First-principles data

rhombohedral Y2TeO6 (No. 148) by DFT-PBEsol -> unit cell volume (hexagonal axes) 458.6 Å³, number of formula units Z 3
tetragonal CeY4N5 (No. 87) by DFT-r2SCAN -> cell volume V 299.2 Å³, number of atoms in the cell 20